First-principles data

| crystal | space group | case | method | average outward breathing displacement of the defect's nearest neighbours [Å] | largest displacement magnitude among host-lattice atoms [Å] |
|---|---|---|---|---|---|
| Al$_{4}$Ga$_{2}$PdLa | P4/mmm | neutral Ga-on-Al antisite, 32 atoms/cell | r2SCAN meta-GGA | 0.005 | 0.034 |
| Sc3In3AlN7 | R3m | neutral N vacancy (site 3 of 7), 42-atom cell | r2SCAN meta-GGA | 0.087 | 0.091 |
| GaHf$_{3}$N | Cmcm | neutral vacancy on the N sublattice, 30 atoms/cell | r2SCAN meta-GGA | 0.035 | 0.103 |
| NbZr$_{2}$ | P4/nmm | neutral vacancy on the Nb sublattice, 24 atoms/cell | r2SCAN meta-GGA | -0.027 | 0.103 |